First-principles data

| compound | space group | case | functional | remark | net magnetic moment [μB per atom] | expt. |
|---|---|---|---|---|---|---|
| hexagonal Mn3Ge | P63/mmc | - | r2SCAN | - | 2.6 | Mn3Ge (D0_22, I4/mmm): saturation moment per atom 0.23 μB (298 K, composition Mn3.4Ge) |
| MnMo3Nb6 | #11 | - | r2SCAN | - | 0.0 | - |
| Mo2PuNaO8 | #82 | - | r2SCAN+U | - | 0.4 | - |
| Cr6PdPtN2 | Fm-3m | +4.5% shear strain between [001] and [110] | optB88-vdW | - | 0.0 | - |
| Nb3SeS3 | #176 | - | r2SCAN | - | 0.0 | - |
| MnZrMg14 | #38 | - | r2SCAN | - | 0.0 | - |
| CoBaO2 | #5 | - | r2SCAN | - | 0.0 | - |
| Cu2RhO6Se | #15 | - | r2SCAN+U | - | 0.1 | - |
| U2Y4O11 | #5 | - | r2SCAN+U | - | 0.1 | - |
| Rh4Ni3 | Cm | - | optB88-vdW | - | 0.3 | - |
| Ti3O4 | #139 | - | r2SCAN | - | 0.0 | - |
| Ta4C3 | #91 | - | r2SCAN | - | 0.0 | - |
| SnBe4S4 | #8 | - | r2SCAN+rVV10 | - | 0.0 | - |
| Os3WZr3 | #148 | - | r2SCAN | - | 0.0 | - |
| ZrAlTe3 | #160 | - | r2SCAN+D4 | - | 0.0 | - |
| MnCrHf2 | #225 | - | SCAN | - | 0.7 | - |
| WMnB | C2/m | - | r2SCAN | - | 0.0 | - |
| C12H10Co2O11S2 | #15 | - | r2SCAN+rVV10 | - | 0.2 | - |
| IrBaRa2O6 | #148 | - | r2SCAN | - | 0.0 | - |
| GaFe6DyGe5 | #187 | - | r2SCAN | 4f moments left out | 0.0 | - |
| CrCsSO6 | #149 | on the lattice of CsMoSO6 | mBEEF | - | 0.1 | - |
| Sc6O2N | R-3 | - | r2SCAN | - | 0.0 | - |
| MgMn5TiP6O24 | #1 | - | r2SCAN+U | - | 0.1 | - |
| IrBaO4 | #2 | - | r2SCAN | - | 0.0 | - |
| Cu5Cr | #65 | - | PBEsol | - | 0.6 | - |
| IrCdSr2O6 | #14 | - | r2SCAN | - | 0.0 | - |
| CuNi2AsO6 | P1 | - | r2SCAN+U | - | 0.0 | - |
| Cu2Sb-type AlMnGe | - | - | r2SCAN | - | 0.8 | saturation moment per atom 0.567 μB (Cu2Sb type) |
| A-site-ordered perovskite Cr4Mn3LaO12 | - | - | r2SCAN+U | - | 0.0 | - |
| AlAuAgMn | #216 | - | r2SCAN | - | 1.0 | - |
| HfNF | R-3m | - | r2SCAN | - | 0.0 | - |
| In3Sr2N2 | #11 | - | r2SCAN | - | 0.0 | - |